Computed values

With G0W0@r2SCAN, with spin-orbit coupling where it matters, averaged at 300 K, over all directions, we obtain for Y$_2$MoO$_6$ in Ccce (start: r²SCAN, carriers: holes) a ⟨m$_h$*⟩ (G₀W₀) of 1.97 mₑ.